DD-RSH-CAM run on Li2BaNb2O7 (lithium barium niobium oxide) [I4/mmm], neutral Nb self-interstitial, supercell size: 24 atoms finished: computed energy separation between the highest filled and lowest empty states = 0.000 eV